Computed values

the strontium scandium plutonium oxide SrScPuO$_{6}$ (No. 163) was studied in DFT (r2SCAN), where its electron mass (in the ab plane) equals 19 m_e and its electron mass (along c) equals 28 m_e.

Within r2SCAN+rVV10, Ba$_{4}$As$_{2}$Se (No. 227) is found to have a rms displacement along one axis at 0 K (Ba) of 0.045 Å, a rms displacement along one axis at 0 K (As) of 0.051 Å and a rms displacement along one axis at 0 K (Se) of 0.053 Å.

the Sr-Ir-Cu compound Sr$_{2}$IrCu (No. 160) was studied in r2SCAN+rVV10, where its unscreened plasma energy of free electrons equals 2.35 eV, its least unscreened plasma energy over polarisations equals 2.13 eV, its lowest plasmon equals 6.45 eV, its sunlight absorbed by an opaque piece equals 49 %, its daylight through a 10 nm film equals 38 % and its width of hyperbolic range equals 0.00 eV.

Within r2SCAN+rVV10, GaTeF (Pnnm) (at 300 K) is found to have a median speed (heat carriers along the best direction) of 1.5 km/s and a median lifetime (heat carriers along the best direction) of 8.8 ps.